Computed values

- Co₅Pt₄ (#139): DFT (r2SCAN) K_0 228 GPa
- Ga₂O₆SnZn (#164): rVV10 K_0 88 GPa